First-principles data

* SrTa2O6 (P4/mmm): DFT-r2SCAN energy of formation -3.27 eV/atom
* zinc-blende BeS (F-43m): DFT-r2SCAN calculated band gap 3.60 eV; vs measured: band gap 5.5 eV